Calculated properties

Co7Ni3 in Amm2 by r²SCAN + spin-orbit coupling -> spin magnetisation 1.64 T
MnSbS2Cl in Pnma by r²SCAN+rVV10 -> largest local spin moment inside an integration sphere 4.31 Bohr magnetons, energy of the lowest competing magnetic order relative to the lowest altermagnetic order -6.1 meV per magnetic atom
CuSi2O5 in Pnma by HSE -> theoretical direct gap Eg^dir 5.00 eV, D_calc 2.34 g/cc
CaMg3Cu2 in P6/mmm by r²SCAN -> Ca 3d contribution to N(EF) in states per eV per Ca atom 0.59, Cu 3d contribution to N(EF) in states per eV per Cu atom 0.054